Calculated properties

crystal & space group & functional & volume [Å^3/atom] \\
\hline
Ge5 Te6 & C2/m & r²SCAN+rVV10 & 26.9 \\